Calculated properties

At the r²SCAN level, IrHf<sub>2</sub> (Fd-3m, No. 227) shows a real part of the relative permittivity at 633 nm of 1.4 and an imaginary dielectric function ε<sub>2</sub>(633 nm) of 23.
According to r²SCAN, WNbTa<sub>3</sub> (C2/m, No. 12) has a real part of the relative permittivity at 633 nm of -0.12 and an imaginary dielectric function ε<sub>2</sub>(633 nm) of 15.
At the r²SCAN level, Ag<sub>6</sub>MgCa<sub>5</sub> (Immm, No. 71) shows a real part of the relative permittivity at 633 nm of -12 and an imaginary dielectric function ε<sub>2</sub>(633 nm) of 6.9.
According to r²SCAN, FeCoGe4 (Cmmm) has a real part of the relative permittivity at 633 nm of 21 and an imaginary dielectric function ε<sub>2</sub>(633 nm) of 11.
According to r²SCAN, Ca2Fe2Co3C4 (Fmmm) has a real part of the relative permittivity at 633 nm of 4.1 and an imaginary dielectric function ε<sub>2</sub>(633 nm) of 22.
At the r²SCAN level, Bi<sub>2</sub>Pd<sub>5</sub>Se<sub>2</sub> (C2/m, No. 12) shows a real part of the relative permittivity at 633 nm of -3.8 and an imaginary dielectric function ε<sub>2</sub>(633 nm) of 20.
According to r²SCAN, Zn<sub>4</sub>IrNiLa<sub>2</sub> (Amm2, No. 38) has a real part of the relative permittivity at 633 nm of 3.3 and an imaginary dielectric function ε<sub>2</sub>(633 nm) of 19.
According to r²SCAN, LaAu4Sn6 (I-42m) has a real part of the relative permittivity at 633 nm of -9.1 and an imaginary dielectric function ε<sub>2</sub>(633 nm) of 29.
At the r²SCAN level, NiIrGe2 (P21/m) shows a real part of the relative permittivity at 633 nm of 6.9 and an imaginary dielectric function ε<sub>2</sub>(633 nm) of 18.
At the r²SCAN level, La6RuIrPt2 (R3) shows a real part of the relative permittivity at 633 nm of 0.76 and an imaginary dielectric function ε<sub>2</sub>(633 nm) of 17.
At the r²SCAN level, GaPd<sub>6</sub>Mg<sub>12</sub> (R-3, No. 148) shows a real part of the relative permittivity at 633 nm of -13 and an imaginary dielectric function ε<sub>2</sub>(633 nm) of 12.
At the r²SCAN level, NiHf<sub>6</sub>Sb<sub>2</sub> (P-62m, No. 189) shows a real part of the relative permittivity at 633 nm of -0.13 and an imaginary dielectric function ε<sub>2</sub>(633 nm) of 19.
According to r²SCAN, LaNiIrAs2 (P4/nmm) has a real part of the relative permittivity at 633 nm of 0.23 and an imaginary dielectric function ε<sub>2</sub>(633 nm) of 9.9.
At the r²SCAN level, Cu3AuSn (P213) shows a real part of the relative permittivity at 633 nm of -19 and an imaginary dielectric function ε<sub>2</sub>(633 nm) of 11.
According to r²SCAN, SnAu<sub>2</sub>Ag<sub>4</sub> (C2/m, No. 12) has a real part of the relative permittivity at 633 nm of -16 and an imaginary dielectric function ε<sub>2</sub>(633 nm) of 19.
According to r²SCAN, ZnGa5Al4 (C2/m) has a real part of the relative permittivity at 633 nm of -37 and an imaginary dielectric function ε<sub>2</sub>(633 nm) of 36.